Computed values

Within r²SCAN shifted to the HSE06 gap, trigonal CaAgCuF6 [P-31c] is found to have a calculated blueshift of the absorption onset from the bandgap of 0.00 eV, a threshold energy for direct absorption of 10 per micrometer of 1.53 eV and a direct contribution to the absorption coefficient at 589 nm of 51 per μm. Within r²SCAN+rVV10 shifted to the HSE06 gap, monoclinic K3HfS3 [C2/m] is found to have a calculated blueshift of the absorption onset from the bandgap of 0.22 eV, a threshold energy for direct absorption of 10 per micrometer of 1.21 eV and a η_max of an ideal 0.5 μm thick solar cell (direct transitions only) of 21.8 %. Within r²SCAN+rVV10 shifted to the HSE06 gap, orthorhombic Bi2OSe2 [Cmc21] is found to have a calculated blueshift of the absorption onset from the bandgap of 0.31 eV, a threshold energy for direct absorption of 10 per micrometer of 2.30 eV, a direct contribution to the absorption coefficient at 589 nm of 3.7 per μm and a η_max of an ideal 0.5 μm thick solar cell (direct transitions only) of 20.2 %. trigonal BaCaOsO6 [P312] was studied in r²SCAN shifted to the HSE06 gap, where its calculated blueshift of the absorption onset from the bandgap equals 0.24 eV, its threshold energy for direct absorption of 10 per micrometer equals 2.97 eV, its direct contribution to the absorption coefficient at 589 nm equals 0.00 per μm and its η_max of an ideal 0.5 μm thick solar cell (direct transitions only) equals 7.9 %. MgNb2O4 [Pbcm] was studied in r²SCAN shifted to the HSE06 gap, where its calculated blueshift of the absorption onset from the bandgap equals 0.40 eV, its threshold energy for direct absorption of 10 per micrometer equals 2.66 eV, its direct contribution to the absorption coefficient at 589 nm equals 0.00 per μm and its η_max of an ideal 0.5 μm thick solar cell (direct transitions only) equals 11.7 %. Within r²SCAN+rVV10 shifted to the HSE06 gap, rhombohedral CsRb2Au3Sb2 [R-3m] is found to have a calculated blueshift of the absorption onset from the bandgap of 0.19 eV, a threshold energy for direct absorption of 10 per micrometer of 2.24 eV, a direct contribution to the absorption coefficient at 589 nm of 5.4 per μm and a η_max of an ideal 0.5 μm thick solar cell (direct transitions only) of 24.2 %. Within r²SCAN shifted to the HSE06 gap, triclinic Cu2RhTeO6 [P-1] is found to have a calculated blueshift of the absorption onset from the bandgap of 0.00 eV, a threshold energy for direct absorption of 10 per micrometer of 1.59 eV, a direct contribution to the absorption coefficient at 589 nm of 11 per μm and a η_max of an ideal 0.5 μm thick solar cell (direct transitions only) of 32.0 %. Within r²SCAN+rVV10 shifted to the HSE06 gap, orthorhombic In5Se5Br [Pmn21] is found to have a calculated blueshift of the absorption onset from the bandgap of 0.14 eV, a threshold energy for direct absorption of 10 per micrometer of 2.41 eV, a direct contribution to the absorption coefficient at 589 nm of 4.7 per μm and a η_max of an ideal 0.5 μm thick solar cell (direct transitions only) of 27.9 %. Within r²SCAN shifted to the HSE06 gap, orthorhombic Ba2Pu2O7 [Imma] is found to have a calculated blueshift of the absorption onset from the bandgap of 0.10 eV, a threshold energy for direct absorption of 10 per micrometer of 3.68 eV, a direct contribution to the absorption coefficient at 589 nm of 0.00 per μm and a η_max of an ideal 0.5 μm thick solar cell (direct transitions only) of 5.5 %. rhombohedral Li4BaAs2 [R-3m] was studied in r²SCAN shifted to the HSE06 gap, where its calculated blueshift of the absorption onset from the bandgap equals 0.82 eV, its threshold energy for direct absorption of 10 per micrometer equals 2.16 eV, its direct contribution to the absorption coefficient at 589 nm equals 4.2 per μm and its η_max of an ideal 0.5 μm thick solar cell (direct transitions only) equals 12.1 %. Within r²SCAN+U shifted to the HSE06 gap, tetragonal Mn2VO6 [P42/mnm] is found to have a calculated blueshift of the absorption onset from the bandgap of 0.47 eV, a threshold energy for direct absorption of 10 per micrometer of 1.72 eV, a direct contribution to the absorption coefficient at 589 nm of 14 per μm and a η_max of an ideal 0.5 μm thick solar cell (direct transitions only) of 19.0 %. Within r²SCAN+rVV10 shifted to the HSE06 gap, Ag2HgSnTe2S2 [C2] is found to have a calculated blueshift of the absorption onset from the bandgap of 0.02 eV, a threshold energy for direct absorption of 10 per micrometer of 1.72 eV, a direct contribution to the absorption coefficient at 589 nm of 17 per μm and a η_max of an ideal 0.5 μm thick solar cell (direct transitions only) of 20.8 %. Within r²SCAN+rVV10 shifted to the HSE06 gap, monoclinic Rb2CaZrSe4 [P2/m] is found to have a calculated blueshift of the absorption onset from the bandgap of 0.22 eV, a threshold energy for direct absorption of 10 per micrometer of 2.89 eV, a direct contribution to the absorption coefficient at 589 nm of 2.4 per μm and a η_max of an ideal 0.5 μm thick solar cell (direct transitions only) of 22.9 %. monoclinic Li3LaBi2S6 [C2/m] was studied in r²SCAN shifted to the HSE06 gap+SOC, where its calculated blueshift of the absorption onset from the bandgap equals 0.26 eV, its threshold energy for direct absorption of 10 per micrometer equals 2.51 eV, its direct contribution to the absorption coefficient at 589 nm equals 0.00 per μm and its η_max of an ideal 0.5 μm thick solar cell (direct transitions only) equals 13.4 %. Within r²SCAN+U shifted to the HSE06 gap, trigonal YNiPuO6 [P-31c] is found to have a calculated blueshift of the absorption onset from the bandgap of 0.06 eV, a threshold energy for direct absorption of 10 per micrometer of 2.87 eV, a direct contribution to the absorption coefficient at 589 nm of 0.00 per μm and a η_max of an ideal 0.5 μm thick solar cell (direct transitions only) of 8.1 %.